Computed values

With PET-OMat-S (machine-learned potential), we obtain for ZrV2N3 (P4/nmm) (remark: without LO-TO splitting) a top optical phonon of 626 cm-1.
Calculations on Co on Zn's site in CdZnSe2 (R3m) with r2SCAN+rVV10 with HSE06 band edges yield a unpaired electrons (charge 0) of 3.
With r²SCAN, we obtain for tetragonal GaSbO4 (I4_1md) an electronic permittivity of 4.08, an ionic permittivity of 7.82, a refractive index of 2.02, a birefringence of 0.074, a reflectance below the gap of 0.114 and an electronic polarisability of 7.80 Å³ per formula unit.
With optB86b-vdW, we obtain for NdN (R3m) a density of 7.75 g/cm³ and an energy above competing phases of -247 meV/atom. When NdN (cubic, Fm-3m) is measured, the density is 7.69 g/cm³ (theoretical density).